DFT results

formula, space group, method, result
FeNi2Pd9, P4/mmm, DFT (r2SCAN), mean Bader effective charge Q_B of Fe 0.86 e; mean Bader effective charge Q_B of Ni 0.35 e; mean Bader effective charge Q_B of Pd -0.17 e
NaBa3Sm3Si6O20, Ama2, DFT (r2SCAN), mean Bader effective charge Q_B of Na 0.90 e; mean Bader effective charge Q_B of Ba 1.66 e; mean Bader effective charge Q_B of Sm 2.27 e; mean Bader effective charge Q_B of Si 3.31 e; mean Bader effective charge Q_B of O -1.63 e
Sn₂Pb₃GeTe₆, C2/m, r2SCAN+rVV10, mean Bader effective charge Q_B of Pb 0.72 e; mean Bader effective charge Q_B of Sn 0.72 e; mean Bader effective charge Q_B of Ge 0.50 e; mean Bader effective charge Q_B of Te -0.68 e
KZnBi intermetallic, P6₃/mmc, r2SCAN+rVV10, mean Bader effective charge Q_B of K 0.77 e; mean Bader effective charge Q_B of Zn 0.11 e; mean Bader effective charge Q_B of Bi -0.88 e
barium manganese hafnium oxide (Ba₂MnHfO₆), Fm3̄m, r2SCAN+U, mean Bader effective charge Q_B of Ba 1.57 e; mean Bader effective charge Q_B of Mn 2.03 e; mean Bader effective charge Q_B of Hf 2.64 e; mean Bader effective charge Q_B of O -1.30 e
La2OSe2, Pnma, r2SCAN+rVV10, mean Bader effective charge Q_B of La 1.95 e; mean Bader effective charge Q_B of O -1.35 e; mean Bader effective charge Q_B of Se -1.28 e
Sr₂PtAu intermetallic, Amm2, DFT (r2SCAN), mean Bader effective charge Q_B of Sr 1.36 e; mean Bader effective charge Q_B of Pt -1.51 e; mean Bader effective charge Q_B of Au -1.22 e
Ca3Pd4Bi2As2, P-3m1, DFT (r2SCAN), mean Bader effective charge Q_B of Ca 1.40 e; mean Bader effective charge Q_B of Pd -0.69 e; mean Bader effective charge Q_B of Bi 0.16 e; mean Bader effective charge Q_B of As -0.88 e
lithium cerium scandium selenide (Li₃Ce₂ScSe₆), C2/m, DFT (r2SCAN), mean Bader effective charge Q_B of Li 0.91 e; mean Bader effective charge Q_B of Ce 1.79 e; mean Bader effective charge Q_B of Sc 1.82 e; mean Bader effective charge Q_B of Se -1.36 e
ScMgGaAl intermetallic, Pmmm, DFT (r2SCAN), mean Bader effective charge Q_B of Sc 1.29 e; mean Bader effective charge Q_B of Mg 1.48 e; mean Bader effective charge Q_B of Ga -1.70 e; mean Bader effective charge Q_B of Al -1.07 e
Sr₂Cu₃Ga₅ intermetallic, Ibam, DFT (r2SCAN), mean Bader effective charge Q_B of Sr 1.36 e; mean Bader effective charge Q_B of Cu -0.49 e; mean Bader effective charge Q_B of Ga -0.25 e
MoNiGa intermetallic, Imma, DFT (r2SCAN), mean Bader effective charge Q_B of Mo 0.44 e; mean Bader effective charge Q_B of Ni -0.46 e; mean Bader effective charge Q_B of Ga 0.02 e
TiNb, P4/nmm, DFT (r2SCAN), mean Bader effective charge Q_B of Ti 0.56 e; mean Bader effective charge Q_B of Nb -0.56 e
ScMgRh₂ intermetallic, P4/mmm, DFT (r2SCAN), mean Bader effective charge Q_B of Sc 1.56 e; mean Bader effective charge Q_B of Mg 1.58 e; mean Bader effective charge Q_B of Rh -1.57 e
thallium formate (TlHCO₂), Pnna, DFT (r2SCAN), mean Bader effective charge Q_B of Tl 0.79 e; mean Bader effective charge Q_B of H 0.06 e; mean Bader effective charge Q_B of C 1.70 e; mean Bader effective charge Q_B of O -1.27 e
RbAsSe₂, C2/c, r2SCAN+rVV10, mean Bader effective charge Q_B of Rb 0.82 e; mean Bader effective charge Q_B of As 0.47 e; mean Bader effective charge Q_B of Se -0.64 e
C₇H₅FN₂S, P2₁/c, r2SCAN+rVV10, mean Bader effective charge Q_B of C 0.27 e; mean Bader effective charge Q_B of H 0.24 e; mean Bader effective charge Q_B of N -1.31 e; mean Bader effective charge Q_B of S 0.19 e; mean Bader effective charge Q_B of F -0.69 e
C₇H₃N₂O₆Rb, C2/c, r2SCAN+rVV10, mean Bader effective charge Q_B of Rb 0.90 e; mean Bader effective charge Q_B of C 0.34 e; mean Bader effective charge Q_B of O -0.75 e; mean Bader effective charge Q_B of N 0.38 e; mean Bader effective charge Q_B of H 0.16 e
lanthanum copper scandium telluride (La₂CuScTe₅), Cmc2₁, r2SCAN+rVV10, mean Bader effective charge Q_B of La 1.71 e; mean Bader effective charge Q_B of Cu 0.13 e; mean Bader effective charge Q_B of Sc 1.65 e; mean Bader effective charge Q_B of Te -1.04 e
potassium silver cadmium selenide (KAgCdSe₂), Cmme, r2SCAN+rVV10, mean Bader effective charge Q_B of K 0.84 e; mean Bader effective charge Q_B of Ag 0.16 e; mean Bader effective charge Q_B of Cd 0.74 e; mean Bader effective charge Q_B of Se -0.87 e
Y₃Ni₈In intermetallic, R3m, DFT (r2SCAN), mean Bader effective charge Q_B of Y 1.53 e; mean Bader effective charge Q_B of Ni -0.59 e; mean Bader effective charge Q_B of In 0.16 e
La₅Co₂In intermetallic, Immm, DFT (r2SCAN), mean Bader effective charge Q_B of La 0.88 e; mean Bader effective charge Q_B of Co -1.50 e; mean Bader effective charge Q_B of In -1.41 e
Sr₅Pt₂Ga₅ intermetallic, C2/m, DFT (r2SCAN), mean Bader effective charge Q_B of Sr 1.33 e; mean Bader effective charge Q_B of Pt -1.62 e; mean Bader effective charge Q_B of Ga -0.68 e
LaYPt4Ge4, P4mm, DFT (r2SCAN), mean Bader effective charge Q_B of La 1.64 e; mean Bader effective charge Q_B of Y 1.83 e; mean Bader effective charge Q_B of Pt -1.16 e; mean Bader effective charge Q_B of Ge 0.29 e
Ba12SrAu7, R-3, DFT (r2SCAN), mean Bader effective charge Q_B of Ba 0.84 e; mean Bader effective charge Q_B of Sr 1.40 e; mean Bader effective charge Q_B of Au -1.63 e
YPdIn₂ intermetallic, Cmcm, DFT (r2SCAN), mean Bader effective charge Q_B of Y 1.66 e; mean Bader effective charge Q_B of Pd -1.25 e; mean Bader effective charge Q_B of In -0.20 e
SrLa2In3, P4/mmm, DFT (r2SCAN), mean Bader effective charge Q_B of Sr 1.28 e; mean Bader effective charge Q_B of La 1.20 e; mean Bader effective charge Q_B of In -1.23 e
SrPdZnGa intermetallic, R3m, DFT (r2SCAN), mean Bader effective charge Q_B of Sr 1.39 e; mean Bader effective charge Q_B of Pd -1.05 e; mean Bader effective charge Q_B of Zn 0.04 e; mean Bader effective charge Q_B of Ga -0.38 e
ZrPt₉Ga₂ intermetallic, P4/mmm, DFT (r2SCAN), mean Bader effective charge Q_B of Zr 1.96 e; mean Bader effective charge Q_B of Pt -0.43 e; mean Bader effective charge Q_B of Ga 0.97 e
Ta₅Nb₂V intermetallic, Pbam, DFT (r2SCAN), mean Bader effective charge Q_B of Ta -0.11 e; mean Bader effective charge Q_B of Nb 0.13 e; mean Bader effective charge Q_B of V 0.27 e
strontium nickel palladium oxide (SrNi₃Pd₄O₁₂), Im3̄, r2SCAN+U, mean Bader effective charge Q_B of Sr 1.63 e; mean Bader effective charge Q_B of Ni 1.39 e; mean Bader effective charge Q_B of Pd 1.49 e; mean Bader effective charge Q_B of O -0.98 e
Ir₄Sr₂SbAs₃, P4̄m2, DFT (r2SCAN), mean Bader effective charge Q_B of Sr 1.40 e; mean Bader effective charge Q_B of Ir -0.78 e; mean Bader effective charge Q_B of Sb 0.55 e; mean Bader effective charge Q_B of As -0.08 e